Computed values

## PoBiBr in P3m1, under uniaxial strain of +2% in the [112̄0] direction
PBE0 results
onset of the high-absorption region (α ≥ 10/μm): 2.474 eV
reflectance at 589 nm: 34.17 %
index of refraction at 589 nm: 3.811
extinction coefficient at 589 nm: 0.113
index of refraction at 193 nm: 0.542
extinction coefficient at 193 nm: 1.963

## CaHfNb₂O₈ in I4̄m2
HSE06 results
onset of the high-absorption region (α ≥ 10/μm): 6.004 eV
reflectance at 589 nm: 10.83 %
index of refraction at 589 nm: 1.981
extinction coefficient at 589 nm: 0.000
index of refraction at 193 nm: 2.809
extinction coefficient at 193 nm: 0.408

## Ga₂Al₂NAs₃ in P4̄m2, biaxially strained by +1.5% in the (001) plane
HSE06 results
onset of the high-absorption region (α ≥ 10/μm): 2.135 eV
reflectance at 589 nm: 31.62 %
index of refraction at 589 nm: 3.515
extinction coefficient at 589 nm: 0.420
index of refraction at 193 nm: 1.917
extinction coefficient at 193 nm: 2.903

## Cd₃Hg₃S₄Se₂ in P1, 2:2 superlattice
HSE06 results
onset of the high-absorption region (α ≥ 10/μm): 2.462 eV
reflectance at 589 nm: 21.14 %
index of refraction at 589 nm: 2.638
extinction coefficient at 589 nm: 0.381
index of refraction at 193 nm: 2.573
extinction coefficient at 193 nm: 1.537